Calculated properties

YAgS2 (space group P3m1)
functional: r²SCAN
isochoric heat capacity (50 K): 34.4 J/(mol K)
isochoric heat capacity (100 K): 62.4 J/(mol K)
isochoric heat capacity (200 K): 86.4 J/(mol K)
isochoric heat capacity (298 K): 93.2 J/(mol K)
isochoric heat capacity (600 K): 98.0 J/(mol K)
isochoric heat capacity (1000 K): 99.2 J/(mol K)

MgCo$_{2}$S$_{4}$ (space group Fd$\bar{3}$m, cubic)
functional: r²SCAN
isochoric heat capacity (50 K): 15.4 J/(mol K)
isochoric heat capacity (100 K): 60.2 J/(mol K)
isochoric heat capacity (200 K): 124.6 J/(mol K)
isochoric heat capacity (298 K): 149.1 J/(mol K)
isochoric heat capacity (600 K): 167.3 J/(mol K)
isochoric heat capacity (1000 K): 172.2 J/(mol K)

Cd3AsI2Br (space group Pm)
functional: r2SCAN+rVV10
isochoric heat capacity (50 K): 102.2 J/(mol K)
isochoric heat capacity (100 K): 142.8 J/(mol K)
isochoric heat capacity (200 K): 164.5 J/(mol K)
isochoric heat capacity (298 K): 170.1 J/(mol K)
isochoric heat capacity (600 K): 173.6 J/(mol K)
isochoric heat capacity (1000 K): 174.3 J/(mol K)

cementite-type Co$_{3}$C
functional: r²SCAN
isochoric heat capacity (50 K): 11.6 J/(mol K)
isochoric heat capacity (100 K): 40.8 J/(mol K)
isochoric heat capacity (200 K): 72.0 J/(mol K)
isochoric heat capacity (298 K): 84.8 J/(mol K)
isochoric heat capacity (600 K): 95.6 J/(mol K)
isochoric heat capacity (1000 K): 98.0 J/(mol K)

Ag$_{3}$SbSe$_{2}$S$_{2}$ (space group C2, monoclinic)
functional: r2SCAN+rVV10
isochoric heat capacity (50 K): 90.4 J/(mol K)
isochoric heat capacity (100 K): 141.6 J/(mol K)
isochoric heat capacity (200 K): 179.2 J/(mol K)
isochoric heat capacity (298 K): 189.6 J/(mol K)
isochoric heat capacity (600 K): 196.8 J/(mol K)
isochoric heat capacity (1000 K): 198.4 J/(mol K)

RbBe$_{2}$F$_{5}$ (space group C2, monoclinic)
functional: r²SCAN
isochoric heat capacity (50 K): 42.4 J/(mol K)
isochoric heat capacity (100 K): 76.8 J/(mol K)
isochoric heat capacity (200 K): 120.0 J/(mol K)
isochoric heat capacity (298 K): 145.6 J/(mol K)
isochoric heat capacity (600 K): 180.0 J/(mol K)
isochoric heat capacity (1000 K): 192.0 J/(mol K)

Zn$_{2}$GeSiAs$_{4}$ (space group I$\bar{4}$, tetragonal)
functional: r²SCAN
isochoric heat capacity (50 K): 52.0 J/(mol K)
isochoric heat capacity (100 K): 112.0 J/(mol K)
isochoric heat capacity (200 K): 165.6 J/(mol K)
isochoric heat capacity (298 K): 182.4 J/(mol K)
isochoric heat capacity (600 K): 195.2 J/(mol K)
isochoric heat capacity (1000 K): 197.6 J/(mol K)

Y$_{2}$MnF$_{8}$ (space group C2/m, monoclinic)
functional: r2SCAN+U
isochoric heat capacity (50 K): 34 J/(mol K)
isochoric heat capacity (100 K): 109 J/(mol K)
isochoric heat capacity (200 K): 201 J/(mol K)
isochoric heat capacity (298 K): 235 J/(mol K)
isochoric heat capacity (600 K): 264 J/(mol K)
isochoric heat capacity (1000 K): 271 J/(mol K)

ZnCoSi2O6 (space group C2/c)
functional: r2SCAN+U
isochoric heat capacity (50 K): 22 J/(mol K)
isochoric heat capacity (100 K): 65 J/(mol K)
isochoric heat capacity (200 K): 129 J/(mol K)
isochoric heat capacity (298 K): 167 J/(mol K)
isochoric heat capacity (600 K): 219 J/(mol K)
isochoric heat capacity (1000 K): 237 J/(mol K)

CaBi$_{2}$RuO$_{8}$ (space group P2/m, monoclinic)
functional: r²SCAN
isochoric heat capacity (50 K): 46 J/(mol K)
isochoric heat capacity (100 K): 109 J/(mol K)
isochoric heat capacity (200 K): 199 J/(mol K)
isochoric heat capacity (298 K): 242 J/(mol K)
isochoric heat capacity (600 K): 283 J/(mol K)
isochoric heat capacity (1000 K): 293 J/(mol K)

CdInPS (space group R3m, rhombohedral)
functional: r2SCAN+rVV10
isochoric heat capacity (50 K): 32.4 J/(mol K)
isochoric heat capacity (100 K): 56.8 J/(mol K)
isochoric heat capacity (200 K): 82.8 J/(mol K)
isochoric heat capacity (298 K): 91.2 J/(mol K)
isochoric heat capacity (600 K): 97.6 J/(mol K)
isochoric heat capacity (1000 K): 98.8 J/(mol K)

Ru$_{3}$IrO$_{8}$ (space group Immm, orthorhombic)
functional: r²SCAN
isochoric heat capacity (50 K): 16 J/(mol K)
isochoric heat capacity (100 K): 64 J/(mol K)
isochoric heat capacity (200 K): 154 J/(mol K)
isochoric heat capacity (298 K): 210 J/(mol K)
isochoric heat capacity (600 K): 271 J/(mol K)
isochoric heat capacity (1000 K): 288 J/(mol K)

Sr$_{4}$SnTe$_{5}$ (space group I4, tetragonal)
functional: r2SCAN+rVV10
isochoric heat capacity (50 K): 143 J/(mol K)
isochoric heat capacity (100 K): 212 J/(mol K)
isochoric heat capacity (200 K): 239 J/(mol K)
isochoric heat capacity (298 K): 245 J/(mol K)
isochoric heat capacity (600 K): 248 J/(mol K)
isochoric heat capacity (1000 K): 249 J/(mol K)

CaPtIn2 (space group Cmcm)
functional: r²SCAN
isochoric heat capacity (50 K): 44.8 J/(mol K)
isochoric heat capacity (100 K): 78.0 J/(mol K)
isochoric heat capacity (200 K): 93.2 J/(mol K)
isochoric heat capacity (298 K): 96.8 J/(mol K)
isochoric heat capacity (600 K): 99.2 J/(mol K)
isochoric heat capacity (1000 K): 99.6 J/(mol K)

Sr$_{2}$MnN$_{3}$ (space group P$\bar{1}$, triclinic)
functional: r²SCAN
isochoric heat capacity (50 K): 25.2 J/(mol K)
isochoric heat capacity (100 K): 60.6 J/(mol K)
isochoric heat capacity (200 K): 99.0 J/(mol K)
isochoric heat capacity (298 K): 118.2 J/(mol K)
isochoric heat capacity (600 K): 139.2 J/(mol K)
isochoric heat capacity (1000 K): 145.8 J/(mol K)

V$_{4}$Zn$_{5}$ (space group I4/mmm, tetragonal)
functional: r²SCAN
isochoric heat capacity (50 K): 49.5 J/(mol K)
isochoric heat capacity (100 K): 131.4 J/(mol K)
isochoric heat capacity (200 K): 192.6 J/(mol K)
isochoric heat capacity (298 K): 209.7 J/(mol K)
isochoric heat capacity (600 K): 220.5 J/(mol K)
isochoric heat capacity (1000 K): 223.2 J/(mol K)

PtGaTaO$_{6}$ (space group P4$_{2}$nm, tetragonal)
functional: r²SCAN
isochoric heat capacity (50 K): 21.6 J/(mol K)
isochoric heat capacity (100 K): 63.0 J/(mol K)
isochoric heat capacity (200 K): 126.9 J/(mol K)
isochoric heat capacity (298 K): 163.8 J/(mol K)
isochoric heat capacity (600 K): 205.2 J/(mol K)
isochoric heat capacity (1000 K): 216.9 J/(mol K)

cotunnite-type SrH$_{2}$ (space group Pnma, orthorhombic)
functional: r²SCAN
isochoric heat capacity (50 K): 11.4 J/(mol K)
isochoric heat capacity (100 K): 20.1 J/(mol K)
isochoric heat capacity (200 K): 30.0 J/(mol K)
isochoric heat capacity (298 K): 41.4 J/(mol K)
isochoric heat capacity (600 K): 61.5 J/(mol K)
isochoric heat capacity (1000 K): 69.3 J/(mol K)
experiment: heat capacity = 9.61 cal/(mol K) (298.15 K)

K(HF)(H$_{2}$PO$_{4}$) (space group P2$_{1}$/c, monoclinic)
functional: r²SCAN
isochoric heat capacity (50 K): 40 J/(mol K)
isochoric heat capacity (100 K): 74 J/(mol K)
isochoric heat capacity (200 K): 110 J/(mol K)
isochoric heat capacity (298 K): 136 J/(mol K)
isochoric heat capacity (600 K): 187 J/(mol K)
isochoric heat capacity (1000 K): 216 J/(mol K)

SrSnTeO6 (space group P312)
functional: r²SCAN
isochoric heat capacity (50 K): 29.7 J/(mol K)
isochoric heat capacity (100 K): 70.2 J/(mol K)
isochoric heat capacity (200 K): 130.5 J/(mol K)
isochoric heat capacity (298 K): 166.5 J/(mol K)
isochoric heat capacity (600 K): 206.1 J/(mol K)
isochoric heat capacity (1000 K): 217.8 J/(mol K)

CaFe$_{4}$Al$_{8}$ (space group I4/mmm, tetragonal)
functional: r²SCAN
isochoric heat capacity (50 K): 30 J/(mol K)
isochoric heat capacity (100 K): 133 J/(mol K)
isochoric heat capacity (200 K): 248 J/(mol K)
isochoric heat capacity (298 K): 286 J/(mol K)
isochoric heat capacity (600 K): 315 J/(mol K)
isochoric heat capacity (1000 K): 321 J/(mol K)

Ba$_{3}$CaS$_{4}$ (space group Cmmm, orthorhombic)
functional: r2SCAN+rVV10
isochoric heat capacity (50 K): 70.4 J/(mol K)
isochoric heat capacity (100 K): 139.2 J/(mol K)
isochoric heat capacity (200 K): 180.8 J/(mol K)
isochoric heat capacity (298 K): 190.4 J/(mol K)
isochoric heat capacity (600 K): 197.6 J/(mol K)
isochoric heat capacity (1000 K): 198.4 J/(mol K)

InAlO$_{3}$ (space group Pnma, orthorhombic)
functional: r²SCAN
isochoric heat capacity (50 K): 9.5 J/(mol K)
isochoric heat capacity (100 K): 29.0 J/(mol K)
isochoric heat capacity (200 K): 67.0 J/(mol K)
isochoric heat capacity (298 K): 90.0 J/(mol K)
isochoric heat capacity (600 K): 114.0 J/(mol K)
isochoric heat capacity (1000 K): 120.5 J/(mol K)

CsBi(SeO$_{4}$)$_{2}$ (space group R$\bar{3}$, rhombohedral)
functional: r²SCAN
isochoric heat capacity (50 K): 88 J/(mol K)
isochoric heat capacity (100 K): 137 J/(mol K)
isochoric heat capacity (200 K): 196 J/(mol K)
isochoric heat capacity (298 K): 229 J/(mol K)
isochoric heat capacity (600 K): 275 J/(mol K)
isochoric heat capacity (1000 K): 289 J/(mol K)